DFT results

We ran MACE-MPA-0 (machine-learned potential) on AlIrO$_{4}$ (space group P2$_{1}$/c) and found that its volume of the unit cell (12 atoms) is 121.9 Å³.